C40 CrSi2 was studied in PBEsol, where its S at 298.15 K equals 52.14 J/(mol K). In the lab, it shows a standard entropy of 13.96 cal/(mol K) (298 K).
Within PET-OMAD-S (machine-learned potential), WMoSi4 (P4/mmm) is found to have a S at 298.15 K of 127.44 J/(mol K).